Calculations on LaAuSb2 (P4/nmm) with DFT-r2SCAN yield a unit cell volume of 212.1 Å³, a number of formula units Z of 2 and a volume per atom of 26.51 Å³. Calculations on InAl6P7 (R3m) with MACE-MPA-0 (machine-learned potential) yield a unit cell volume (hexagonal axes, 42 atoms) of 901.3 Å³. Calculations on Ta3Ni (Pm-3n) with DFT-HSE06 yield a unit cell volume of 130.1 Å³, a number of formula units Z of 2 and a volume per atom of 16.26 Å³. With PET-MAD-S 1.6 (machine-learned potential), we obtain for Rh3Pt (Imm2) a unit cell volume (8 atoms) of 114.0 Å³ and a volume per atom of 14.25 Å³. Calculations on Hf4GaPb (I422) with r2SCAN+SOC yield a unit cell volume of 254.3 Å³ and a number of formula units Z of 2. Calculations on MgSnN2 (P3m1) with DFT-r2SCAN yield a unit cell volume (4 atoms) of 56.13 Å³. With DFT-PBEsol, we obtain for PdAuSnSb (P3m1) a unit cell volume (4 atoms) of 85.26 Å³. Calculations on LiNbO3 (R3) with DFT-HSE06 yield a unit cell volume (hexagonal axes) of 648.0 Å³, a number of formula units Z of 12 and a volume per atom of 10.80 Å³. Calculations on ordered In0.75Ga0.25Se (Pm) with MACE-MPA-0+D3(BJ) (machine-learned potential) yield a unit cell volume (8 atoms) of 230.9 Å³ and a volume per atom of 28.86 Å³. Calculations on MgCd3Se4 (P-43m) with DFT (LDA) yield a unit cell volume of 212.6 Å³ and a number of formula units Z of 1. Calculations on NiSi3P4 (I-42m) with DFT-r2SCAN yield a unit cell volume (Z = 2) of 276.2 Å³. Calculations on ZrRh4Al5 (P4/mmm) with DFT-r2SCAN yield a unit cell volume (Z = 1) of 143.4 Å³ and a volume per atom of 14.34 Å³. Calculations on Zr2MnAs2 (P63/mmc) with DFT-PBE yield a unit cell volume of 177.2 Å³ and a number of formula units Z of 2. With DFT-r2SCAN, we obtain for HfCu6Al6 (Immm) a unit cell volume (Z = 2) of 357.0 Å³. Calculations on YSc2H6 (I4/mmm) with DFT-r2SCAN yield a unit cell volume (Z = 2) of 178.0 Å³. Calculations on Ba3CoO5 (I4/mcm) with DFT-r2SCAN yield a unit cell volume (Z = 4) of 617.4 Å³. With DFT-PBEsol, we obtain for ScBiO4 (Cmmm) a unit cell volume of 154.3 Å³ and a number of atoms in the cell of 12. With DFT-PBEsol, we obtain for AgCu3In2 (Amm2) a unit cell volume (12 atoms) of 186.9 Å³ and a volume per atom of 15.57 Å³. Calculations on SrAgSi3 (Fmm2) with SG4 yield a unit cell volume of 382.8 Å³ and a number of atoms in the cell of 20. Calculations on Cd2HgTe3 (Cc) with r2SCAN+D3(BJ) yield a unit cell volume (24 atoms) of 832.3 Å³. With DFT-PBEsol, we obtain for ZrTiPt10 (C2/m) a unit cell volume of 367.0 Å³ and a number of formula units Z of 2. Calculations on Y6As2SbBi3 (C2/m) with PET-MAD-S 1.6 (machine-learned potential) yield a unit cell volume of 691.8 Å³ and a number of formula units Z of 2. Calculations on CsGeSbBr6 (P312) with DFT-PBEsol yield a unit cell volume (Z = 1) of 359.9 Å³. With revPBE+D3, we obtain for ZnSiO3 (R32) a unit cell volume (hexagonal axes) of 273.7 Å³ and a number of atoms in the cell of 30. With HSE06+D3(BJ), we obtain for TaPdTe3S (P3m1) a unit cell volume of 133.1 Å³, a number of formula units Z of 1 and a volume per atom of 22.19 Å³. Calculations on Ba2Bi3 (Immm) with PET-OMat-S (machine-learned potential) yield a unit cell volume of 398.0 Å³ and a number of atoms in the cell of 10. Calculations on Au6In5Bi (R32) with DFT-r2SCAN yield a unit cell volume (hexagonal axes, 36 atoms) of 824.9 Å³ and a volume per atom of 22.91 Å³. With MS-PBEl, we obtain for HfZrN2 (P-6m2) a unit cell volume of 47.21 Å³ and a number of formula units Z of 1. Calculations on Ba3SnSi2O8 (P-3m1) with DFT-r2SCAN yield a unit cell volume of 223.3 Å³, a number of atoms in the cell of 14 and a volume per atom of 15.95 Å³. With r2SCAN+D4, we obtain for Ga4Al2P3As3 (P-4m2) a unit cell volume (12 atoms) of 255.6 Å³. With DFT-PBE, we obtain for SiGe (R-3m) a unit cell volume (hexagonal axes) of 265.1 Å³ and a number of atoms in the cell of 12. Calculations on Sn3Bi2 (Pn-3m) with MACE-MPA-0 (machine-learned potential) yield a unit cell volume (10 atoms) of 395.8 Å³ and a volume per atom of 39.58 Å³.